Cd(NO$_{3}$)$_{2}$·4H$_{2}$O (space group Fdd2)
functional: HSE06
calculated band gap: 5.7 eV

KO$_{8}$S$_{2}$Y (space group P$\bar{3}$)
functional: HSE06
calculated band gap: 7.6 eV

H$_{10}$Pu$_{4}$Th (space group I4/mmm)
functional: HSE06
calculated band gap: 0.0 eV

Ag$_{2}$Ca$_{5}$Ga (space group I4/mcm)
functional: r2SCAN
calculated band gap: 0.0 eV

rhombohedral perovskite KNbO$_{3}$
functional: MVS
calculated band gap: 3.0 eV

Cu$_{4}$La$_{3}$Ru$_{2}$ (space group C2/m)
functional: r2SCAN
calculated band gap: 0.0 eV

Cu$_{2}$TiZr$_{3}$ (space group P4mm)
functional: r2SCAN
calculated band gap: 0.0 eV

AgRu (space group R$\bar{3}$m)
functional: MS2
calculated band gap: 0.0 eV

BiKO$_{2}$ (space group C2/c)
functional: HSE06
calculated band gap: 2.9 eV

Cs$_{2}$F$_{6}$KMn (space group Fm$\bar{3}$m)
functional: HSE06+D3
calculated band gap: 3.7 eV

Mn$_{6}$N$_{2}$SnZn (space group P4/mmm)
functional: HSE06
calculated band gap: 0.0 eV

Al$_{2}$Cu$_{2}$NiRhTa$_{2}$ (space group P$\bar{4}$m2)
functional: SG4
calculated band gap: 0.0 eV

Ba2AlSbTe5 (space group Cmc21)
functional: HSE06
calculated band gap: 1.5 eV

Br$_{4}$Hf (space group P2/c)
functional: B3PW91
calculated band gap: 4.8 eV

AuNiPdSn$_{2}$ (space group P3m1)
functional: BLYP
calculated band gap: 0.0 eV

Ba$_{2}$BiInSe$_{5}$ (space group Cmc2$_{1}$)
functional: revTPSS
calculated band gap: 1.2 eV
lab value: band gap 1.4 eV

MoSi$_{6}$TaW (space group I4mm)
functional: MS-B86bl
calculated band gap: 0.0 eV

GaIn$_{6}$N$_{8}$Y (space group P3m1)
functional: HISS
calculated band gap: 1.7 eV

Tm2GeTe (space group R-3m)
functional: HSE06
remark: 4f levels left out
calculated band gap: 0.0 eV

MoO$_{10}$Sb$_{2}$Te$_{2}$ (space group C2/c)
functional: HSE06
calculated band gap: 3.4 eV

AlIrMgTi (space group F$\bar{4}$3m), on the lattice of TiIrZnAl
functional: GW (G₀W₀@r2SCAN)
calculated band gap: 1.4 eV

C16H14IN3S2 (space group P1)
functional: HSE06+D3(BJ)
calculated band gap: 3.5 eV

S$_{3}$Zr$_{2}$ (space group C2/m), -2.25% uniaxial strain along [100]
functional: rSCAN
calculated band gap: 0.0 eV

ZnInGaS4 (space group I-4)
functional: DD-r2SCANH
calculated band gap: 3.5 eV

GeNbNi (space group Pnma), -2% biaxial strain in the (001) plane
functional: PBEsol
calculated band gap: 0.0 eV

CeYBiO2 (space group I4mm)
functional: HSE06
calculated band gap: 0.0 eV

La$_{2}$O$_{3}$Y (space group P$\bar{3}$m1), -2.4% biaxial strain in the (0001) plane
functional: LDA
calculated band gap: 0.0 eV

ScTi3 (space group P63/mmc)
functional: r2SCAN
calculated band gap: 0.0 eV

NaSb$_{2}$ (space group C2/m)
functional: HSE06
calculated band gap: 0.3 eV

VIrGa (space group I4mm)
functional: TM
calculated band gap: 0.0 eV

La6Bi2Te3Se (space group C2/m)
functional: HSE06
calculated band gap: 0.0 eV

MgPtSc (space group Cmcm), -4.5% biaxial strain in the (001) plane
functional: MN12-SX
calculated band gap: 0.0 eV